Crystal  Symmetry  Functional  Result
Rh2HfCa  P4/mmm  r2SCAN meta-GGA  unit-cell volume 74.20 Å³; number of atoms in the cell 4; volume per atom 18.55 Å³
Ni3PtSi8  Pm-3m  r2SCAN meta-GGA  unit-cell volume 165.4 Å³; number of formula units Z 1